DFT-r2SCAN predicts that Ba2Cu2Cd2S5 [C2/m] (+2% uniaxial strain along [001]) has a lowest optical phonon at the zone centre (negative if imaginary) of 39.71 cm⁻¹, a mean electronic relative permittivity of 6.158 and a long-wavelength refractive index (mean over directions) of 2.482.
PET-OMat-S (machine-learned potential) predicts that the Ta-Mo compound Ta<sub>5</sub>Mo<sub>3</sub> [Pmm2] has a lowest optical phonon at the zone centre (negative if imaginary) of 100.4 cm⁻¹.
PET-OMat-S (machine-learned potential) gives K<sub>4</sub>MgAsP [R3m] a lowest optical phonon at the zone centre (negative if imaginary) of 48.81 cm⁻¹.
DFT-PBEsol gives the sodium silver scandium chloride NaAg<sub>2</sub>ScCl<sub>6</sub> [R-3] (-1% uniaxial strain along [1-100]) a lowest optical phonon at the zone centre (negative if imaginary) of 36.65 cm⁻¹, a mean electronic relative permittivity of 3.905 and a long-wavelength refractive index (mean over directions) of 1.976.
DFT-PBEsol gives calcite (CaCO<sub>3</sub>) (+1.5% biaxial strain in the (10-10) plane) a lowest optical phonon at the zone centre (negative if imaginary) of 104.4 cm⁻¹, a mean lattice thermal conductivity at 300 K of 3.120 W/(m K), a lattice thermal conductivity across the c axis at 300 K of 3.140 W/(m K), a lattice thermal conductivity along the c axis at 300 K of 3.080 W/(m K) and a mean lattice thermal conductivity at 300 K with a single isotope of each element of 3.134 W/(m K). When unstrained CaCO3 (calcite, R-3c) is measured, the thermal conductivity is 3.6 W/(m K), the thermal conductivity is 3.473 W/(m K) (in the basal plane, 273 K) and the thermal conductivity is 5.5 W/(m K) (along c, 273 K).
DFT-PBEsol predicts that the cesium iridium telluride CsIrTe<sub>2</sub> [R-3m] has a lowest optical phonon at the zone centre (negative if imaginary) of 52.30 cm⁻¹.
SevenNet-l3i5 (machine-learned potential) predicts that the V-Fe-Co-Ga compound VFeCoGa [F-43m] has a lowest optical phonon at the zone centre (negative if imaginary) of 124.9 cm⁻¹.
DFT-PBEsol gives the Pd-Zn compound Pd<sub>7</sub>Zn [Fm-3m] a lowest optical phonon at the zone centre (negative if imaginary) of 89.11 cm⁻¹.
SG4 gives wurtzite BeO [P6<sub>3</sub>mc] (+1% uniaxial strain along [1-100]) a lowest optical phonon at the zone centre (negative if imaginary) of 321.8 cm⁻¹, a mean electronic relative permittivity of 3.141 and a long-wavelength refractive index (mean over directions) of 1.772. In the lab, unstrained BeO (alpha, P63mc) shows an electronic permittivity of 3 (300 K, approximate). In the lab, unstrained BeO (hexagonal, P63mc) shows a refractive index of 1.72 (at 589 nm).
DFT-PBEsol gives the rubidium sodium niobium oxide RbNa<sub>2</sub>NbO<sub>4</sub> [I-42m] a lowest optical phonon at the zone centre (negative if imaginary) of 95.89 cm⁻¹, a mean electronic relative permittivity of 2.894, a long-wavelength refractive index (mean over directions) of 1.701 and a birefringence (extraordinary less ordinary index) of 0.013.
PET-MAD-S 1.6 (machine-learned potential) predicts that the Zn-Pd-Au compound ZnPdAu<sub>6</sub> [I4/mmm] (on the lattice of CdPdAu6) has a lowest optical phonon at the zone centre (negative if imaginary) of 43.51 cm⁻¹.
MACE-MPA-0 (machine-learned potential) predicts that the indium scandium nitride In<sub>2</sub>Sc<sub>3</sub>N<sub>5</sub> [R3m] has a lowest optical phonon at the zone centre (negative if imaginary) of 50.65 cm⁻¹.
PET-OMat-S (machine-learned potential) gives Zn<sub>2</sub>SbTi<sub>3</sub>O<sub>8</sub> [R-3m] a lowest optical phonon at the zone centre (negative if imaginary) of -63.86 cm⁻¹.
MACE-MPA-0+D3(BJ) (machine-learned potential) predicts that CsCuSe [Cmcm] (+2.4% uniaxial strain along [100], other dimensions held) has a lowest optical phonon at the zone centre (negative if imaginary) of 19.18 cm⁻¹.
r2SCAN+D4 predicts that BaHBrCl [Pm] has a lowest optical phonon at the zone centre (negative if imaginary) of 47.60 cm⁻¹, a mean electronic relative permittivity of 3.011 and a long-wavelength refractive index (mean over directions) of 1.735.
DFT-HSE06 predicts that the calcium yttrium tin oxide CaY<sub>2</sub>SnO<sub>6</sub> [R3] (+3% biaxial strain in the (10-10) plane) has a lowest optical phonon at the zone centre (negative if imaginary) of 138.6 cm⁻¹.
PET-OMAD-S+D3(BJ) (machine-learned potential) predicts that BaSWO<sub>6</sub> [P3] has a lowest optical phonon at the zone centre (negative if imaginary) of 64.34 cm⁻¹.
MACE-MPA-0 (machine-learned potential) predicts that CdAl2Se4 [Cccm] has a lowest optical phonon at the zone centre (negative if imaginary) of -64.20 cm⁻¹.
PET-OMat-S (machine-learned potential) predicts that the cesium lithium zinc fluoride CsLiZnF<sub>6</sub> [P312] (+1.5% shear strain between [11-20] and [1-100]) has a lowest optical phonon at the zone centre (negative if imaginary) of 44.62 cm⁻¹.
PET-OMat-S (machine-learned potential) gives RuPSe [P2<sub>1</sub>/c] (+1.5% biaxial strain in the (001) plane) a lowest optical phonon at the zone centre (negative if imaginary) of 125.0 cm⁻¹.
HSEsol predicts that C38-type MnAlGe (remark: doubtful) has a lowest optical phonon at the zone centre (negative if imaginary) of 116.8 cm⁻¹.
DFT (LDA) predicts that Sc2SbSe [P-6m2] has a lowest optical phonon at the zone centre (negative if imaginary) of 139.5 cm⁻¹.
DFT-PBEsol predicts that the tungsten boride W<sub>2</sub>B [I4/mcm] (+4.5% uniaxial strain along [100]) has a lowest optical phonon at the zone centre (negative if imaginary) of -76.75 cm⁻¹.
PET-OMAD-S (machine-learned potential) predicts that Sn<sub>2</sub>Si<sub>3</sub>Ge<sub>5</sub> [R3m] (+0.75% shear strain between [0001] and [1-100]) has a lowest optical phonon at the zone centre (negative if imaginary) of 31.72 cm⁻¹.
DFT-PBEsol gives BeAl<sub>2</sub>Te<sub>3</sub>Se [P1] (+1.5% uniaxial strain along [100]) a lowest optical phonon at the zone centre (negative if imaginary) of 72.80 cm⁻¹, a mean electronic relative permittivity of 7.973 and a long-wavelength refractive index (mean over directions) of 2.824.
SevenNet-0+D3(BJ) (machine-learned potential) gives the sodium strontium tin sulfide Na<sub>2</sub>SrSnS<sub>4</sub> [I-42m] a lowest optical phonon at the zone centre (negative if imaginary) of 45.55 cm⁻¹.
DFT-PBEsol gives MgAg2SnTe4 [I-4] a lowest optical phonon at the zone centre (negative if imaginary) of 27.77 cm⁻¹.
DFT-PBEsol gives B33 NiTi [Cmcm] (-1.5% biaxial strain in the (001) plane, other dimensions held) a lowest optical phonon at the zone centre (negative if imaginary) of 158.9 cm⁻¹.
DFT-HSE06 gives Co<sub>2</sub>Ge<sub>2</sub>Si [P-3m1] a lowest optical phonon at the zone centre (negative if imaginary) of 147.3 cm⁻¹.
DFT-HSE06 gives the potassium lanthanum niobium oxide KLa<sub>2</sub>NbO<sub>6</sub> [C2/m] (-1% biaxial strain in the (001) plane) a lowest optical phonon at the zone centre (negative if imaginary) of 95.43 cm⁻¹.
DFT (LDA) predicts that 1T-SnSe<sub>2</sub> (+2.25% shear strain between [11-20] and [0001]) has a lowest optical phonon at the zone centre (negative if imaginary) of 125.9 cm⁻¹.
DFT-r2SCAN predicts that FrGaO2 [I-42d] has a lowest optical phonon at the zone centre (negative if imaginary) of 54.03 cm⁻¹, a mean electronic relative permittivity of 3.522, a long-wavelength refractive index (mean over directions) of 1.877 and a birefringence (extraordinary less ordinary index) of -0.010.